At the r²SCAN level, Sc3Ge in P42/n shows a DOS at the Fermi level of 0.93 per eV per atom.

According to r2SCAN+rVV10, MnCl3F4 in P-1 has a DOS at the Fermi level of 0.30 per eV per atom.